GGA-PBEsol run on TlAlP2 [R3m] finished: cell volume V (hexagonal axes) = 281.9 Å³, number of formula units Z = 3
HSE run on AgBiTe2 [R-3m] finished: cell volume V (hexagonal axes, Z = 3) = 353.5 Å³
PET-OMAD-S (machine-learned potential) run on CuInSSe [R3m] finished: cell volume V (hexagonal axes, 12 atoms) = 265.0 Å³, volume per atom = 22.08 Å³
r²SCAN run on Zr12O23 [P1] finished: cell volume V = 423.1 Å³, number of formula units Z = 1